First-principles data

Q: What does SevenNet-l3i5 (machine-learned potential) give for HfO4Zr [Cmmm, no. 65]?
A: The cell volume is 156.4 Å³, the number of formula units Z is 2 and the volume per atom is 13.03 Å³.

Task: estimate the r²SCAN result for BeOs3Si2Zr3 [P-62m, no. 189].
Answer: unit cell volume 136.9 Å³, number of formula units Z 1 and volume per atom 15.21 Å³

Task: estimate the rev-vdW-DF2 result for Cl2NiO8 [R-3, no. 148].
Answer: unit cell volume (hexagonal axes) 426.7 Å³ and number of atoms in the cell 33

Q: What does r²SCAN give for Ca4P2O [I4/mmm]?
A: The unit cell volume (14 atoms) is 302.7 Å³.